* potassium bromate [R3m, No. 160]: r2SCAN phonon frequency ω of the mode with the highest Raman intensity 800 1/cm, strongest Raman peak area as % of total spectral area 48, Raman efficiency of the strongest peak 420 ×10⁻⁹ per cm per sr, total Raman scattering efficiency S 890 ×10⁻⁹ per cm per sr, average electronic dielectric constant 2.76